| formula | symmetry | case | theory | remark | result |
|---|---|---|---|---|---|
| Hf2TiRh4As4 | Pm | - | r2SCAN | - | ω_p 1.89 eV; rms band velocity at the Fermi level 1.78 ×10⁵ m/s; product of electrical resistivity ρ and carrier mean free path λ 27.6 ×10⁻¹⁶ Ω m²; lowest plasma frequency ω_p 1.34 eV; largest principal plasma frequency 2.47 eV; ρλ along the most favorable axis 18.2 ×10⁻¹⁶ Ω m² |
| RbK2TlF6 | P21/c | - | r2SCAN | - | EFG V_zz (Rb) -5.08 ×10²¹ V/m²; asymmetry parameter of the electric field gradient at Rb 0.11; size of the Rb NMR quadrupolar coupling C_Q 16.4 MHz; maximum rubidium nuclear quadrupole resonance (NQR) frequency 8.22 MHz; EFG V_zz (K) 1.70 ×10²¹ V/m²; asymmetry parameter of the electric field gradient at K 0.99 |
| ZnS | - | K migration by the interstitial mechanism, zinc-blende, charge +1 | RPA+ on HSE06's orbitals | The lowest form's or the saddle's largest moves, in the smaller cell and then in HSE06, add up to over 0.8 Å, so HSE06's value is less sure; this method missed its lab check | barrier to long-range migration in 3D 0.29 eV |
| Mn3PdAl4 | Pmmm | - | r2SCAN | - | second-order elastic constant C11 125 GPa; second-order elastic constant C12 84.9 GPa; second-order elastic constant C13 88.2 GPa; second-order elastic constant C22 205 GPa; second-order elastic constant C23 43.6 GPa; second-order elastic constant C33 219 GPa |
| Ca3ZnAl3Sn2 | P-62m | - | PET-OMat-S (machine-learned potential) | - | mean atomic volume 23.6 Å3/atom |
| BaSr3O3 | Imm2 | +1% biaxial strain in the (001) plane, other dimensions held | PBEsol | doubtful: the gap is so narrow that the bands may be inverted | directionally averaged hole effective mass (harmonic mean) 0.449 m_0 |
| GdCu2 | Imma | - | r2SCAN | - | mean atomic volume 17.9 Å3/atom |
| Sr2InAlS5 | Cmc21 | - | r2SCAN | - | mean atomic volume 23.3 Å3/atom |
| non-crystalline Mg0.45Fe0.36Zr0.19 | - | - | r2SCAN | a learned potential made the glass; the alloy has partly unmixed | harmonic c_V at 500 K 0.503 J g⁻¹ K⁻¹; harmonic c_V at 600 K 0.507 J g⁻¹ K⁻¹ |
| KTlO | C2/m | - | r2SCAN | - | formation energy per atom -1.10 eV atom⁻¹ |
| NbOsB | Pbam | - | r2SCAN | - | calculated band gap in the presence of spin-orbit coupling 0.00 eV |
| Y2NiRh2Si3 | Amm2 | - | r2SCAN | - | worst-axis ρ_0λ 19.8 ×10⁻¹⁶ Ω m² |